DFT results

According to DFT-LDA, white tin (tin) (remark: without LO-TO splitting) has a top optical phonon of 130 cm⁻¹. Measurements on it find a highest zone-centre phonon of 126.6 cm⁻¹ (β-Sn, Γ5 mode, zero-pressure value of fit to pressure data, Raman spectroscopy).